Crystal  Space group  Functional  Remark  Result  expt.
Br₅ClTl₂V  I4mm  r2SCAN+U+rVV10  -  energy above hull 23 meV/atom; density 5.79 g/cm³; formation energy with spin-orbit coupling -0.925 eV/atom  -
Rb2BaCdBi2  Pmc21  r2SCAN+rVV10  -  energy above hull 0.0 meV/atom; cohesive energy 2.41 eV/atom; density 5.98 g/cm³; formation energy with spin-orbit coupling -0.688 eV/atom  -
Ca₂Rb₃Te₆U  C2/m  r2SCAN+rVV10  -  energy above hull 0.0 meV/atom; cohesive energy 3.76 eV/atom; density 4.92 g/cm³; formation energy with spin-orbit coupling -1.435 eV/atom  -
Cs₃FI₂  Cmcm  r2SCAN+rVV10  -  energy above hull 40 meV/atom; cohesive energy 3.16 eV/atom; density 4.19 g/cm³; formation energy with spin-orbit coupling -2.127 eV/atom  -
Ba₂Cl₆Zn  P2₁/c  r2SCAN+rVV10  -  energy above hull 14 meV/atom; cohesive energy 4.04 eV/atom; density 3.78 g/cm³  -
Au₃Te₄V  P4̄3m  r2SCAN+rVV10  -  energy above hull 104 meV/atom; cohesive energy 3.44 eV/atom; density 8.12 g/cm³; formation energy with spin-orbit coupling -0.142 eV/atom  -
RbCaGeBr5  C2/c  r2SCAN+rVV10  -  energy above hull 64 meV/atom; cohesive energy 3.36 eV/atom; density 3.51 g/cm³  -
Ca₂O₈Te₃  P1̄  r2SCAN  -  energy above hull 18 meV/atom; cohesive energy 4.48 eV/atom; density 4.67 g/cm³; formation energy with spin-orbit coupling -1.875 eV/atom  -
H₄La₂S  R3̄m  r2SCAN  -  energy above hull 0.0 meV/atom; cohesive energy 4.08 eV/atom; density 5.06 g/cm³  -
Cl₅KNOOs  P2₁/m  r2SCAN+rVV10  -  energy above hull 17 meV/atom; cohesive energy 3.67 eV/atom; density 3.37 g/cm³; formation energy with spin-orbit coupling -1.028 eV/atom  -
CsH₄Rb₃  I4/mmm  r2SCAN+rVV10  -  energy above hull 10 meV/atom; cohesive energy 1.85 eV/atom; density 2.96 g/cm³  -
HfN₃Ta  Pnma  r2SCAN  -  energy above hull 68 meV/atom; cohesive energy 7.22 eV/atom; density 12.62 g/cm³; formation energy with spin-orbit coupling -1.480 eV/atom  -
KAlH4P4O14  P-1  r2SCAN+rVV10  -  energy above hull 0.0 meV/atom; cohesive energy 5.07 eV/atom; density 2.66 g/cm³  -
Ba₁₀ClF₄N₅  R3̄m  r2SCAN  -  energy above hull 1 meV/atom; cohesive energy 4.35 eV/atom; density 5.41 g/cm³  -
Cu₂MnSe₄Si  I4̄2m  r2SCAN  -  energy above hull 2 meV/atom; cohesive energy 3.74 eV/atom; density 5.04 g/cm³  -
MoSeTe₃W  P3m1  r2SCAN+rVV10  -  energy above hull 51 meV/atom; cohesive energy 4.39 eV/atom; density 8.44 g/cm³; formation energy with spin-orbit coupling -0.266 eV/atom  -
Na4PuO5  I4/m  r2SCAN  -  energy above hull 1 meV/atom; cohesive energy 4.44 eV/atom; density 5.39 g/cm³; formation energy with spin-orbit coupling -2.313 eV/atom  -
AgInSe₃Zr  P2₁/m  r2SCAN+rVV10  -  energy above hull 110 meV/atom; cohesive energy 4.21 eV/atom; density 6.13 g/cm³  -
Cs₃LaSe₆Tm₂  C2/m  r2SCAN+rVV10  4f levels left out  energy above hull 9 meV/atom; density 5.75 g/cm³  -
BiFeO₃  R3̄c  r2SCAN+U  -  energy above hull 65 meV/atom; density 8.68 g/cm³; formation energy with spin-orbit coupling -1.374 eV/atom  BiFeO3 (R3c): density = 8.31 g/cm³ (polycrystal, pycnometer)
C₁₆H₂₂Cl₆F₂N₂Sn  P1̄  r2SCAN+rVV10  -  energy above hull 136 meV/atom; cohesive energy 4.42 eV/atom; density 1.84 g/cm³; formation energy with spin-orbit coupling -0.391 eV/atom  -
C24H22CoN8O4S2  P-1  r2SCAN+rVV10  -  energy above hull 212 meV/atom; cohesive energy 5.03 eV/atom; density 1.63 g/cm³  -
O₁₂ReTm₆  R3̄  r2SCAN  4f levels left out  energy above hull 0.0 meV/atom; density 9.52 g/cm³; net moment without 4f moments 1 μB per formula unit; formation energy with spin-orbit coupling -3.556 eV/atom  -
CrNa₂O₂₄P₆Ti₃  P1  r2SCAN+U  -  energy above hull 11 meV/atom; density 2.98 g/cm³  -